Simulation summary

## non-crystalline Ca₆₀Al₄₀
DFT (r2SCAN) results
remark: a learned potential made the glass; not converged
thermoelectric power (TEP) at 300 K: 2.4 μV K⁻¹